First-principles data

Mg₃Si₄O₁₀(O₂) [Cc, #9] by r2SCAN and r2SCAN+rVV10 (remark: signs depend on the cell's orientation) => Pockels tensor component r33 0.02 pm/V, Pockels tensor component r62 -0.01 pm/V, Pockels tensor component r13 0.01 pm/V, Pockels tensor component r23 0.00 pm/V, Pockels tensor component r42 0.00 pm/V, Pockels tensor component r51 0.00 pm/V